We ran BEEF-vdW on orthorhombic NdAg3As in Cmme and found that its formation energy per atom is -0.44 eV/atom.
When a randomly substituted solid solution of Sr2.25Ca0.75SiO in Pnma is calculated with r²SCAN+rVV10, the atomic volume is 24.1 Å3/atom.
We ran r²SCAN on tetragonal Ti2NbIr in P4_2/mmc and found that its imaginary part of the interband dielectric function at 0.5 eV is 77, its imaginary part of the interband dielectric function at 0.75 eV is 56, its imaginary part of the interband dielectric function at 1 eV is 44, its imaginary part of the interband dielectric function at 1.25 eV is 44, its imaginary part of the interband dielectric function at 1.5 eV is 43 and its imaginary part of the interband dielectric function at 2 eV is 34.
When CaPd2AsP in I4mm is calculated with r²SCAN, the mean atoms-in-molecules (AIM) charge on Ca is 1.44 e, the mean atoms-in-molecules (AIM) charge on Pd is -0.28 e, the mean atoms-in-molecules (AIM) charge on As is -0.43 e and the mean atoms-in-molecules (AIM) charge on P is -0.44 e.
We ran r²SCAN on the (0 2 1) facet of orthorhombic Tm2Ni3Si5 in Ibam (NM calculation) and found that its vacuum work function is 4.34 eV.
We ran r²SCAN+rVV10 on monoclinic C11H14O2S in P2_1 and found that its S-site Vzz is -18.3 ×10²¹ V/m², its S quadrupolar asymmetry parameter ηQ is 0.33, its absolute value of eQV_zz/h at the sulfur nucleus is 30.7 MHz and its S NQR frequency ν_NQR (highest line) is 15.6 MHz.
When cubic TaMnCoAl in F-43m (300 K) is calculated with r²SCAN, the κL is 27 W m-1 K-1, the κ_lat without phonon-isotope scattering is 27 W m-1 K-1, the κph with boundary scattering for 100 nm grains is 12 W m-1 K-1, the lattice thermal diffusivity (D_lat) is 9.4 mm²/s, the volumetric heat capacity at constant volume is 2.85 MJ/(m³ K) and the mode-heat-capacity-weighted average anharmonic linewidth as a percentage of frequency is 0.42.
When orthorhombic ordered Sn0.875Ge0.125O2 in Immm is calculated with r²SCAN + spin-orbit coupling, the r2SCAN Eg w/ SOC is 1.75 eV.